We ran r²SCAN on MnCu$_{3}$ [Pm-3m] and found that its mean on site force constant (Mn) is 134 N/m and its mean on site force constant (Cu) is 98 N/m.
We ran HSE06 with spin–orbit coupling on Sr8P5F [I-4] and found that its undoped Seebeck coefficient with scattering by density of states (900 K) is -870 μV/K.
When Zr$_{2}$Ti$_{2}$BiAs [I4mm] is calculated with r²SCAN, the nearest neighbours (Ti–As) is 2.71 Å, the nearest neighbours (Zr–As) is 2.80 Å and the nearest neighbours (Ti–Bi) is 2.90 Å.
We ran r²SCAN on HfPt$_{6}$Zn [P4/mmm] and found that its wavelength (dip in reflectance) is 700 nm and its reflectance (dip in reflectance) is 52 %.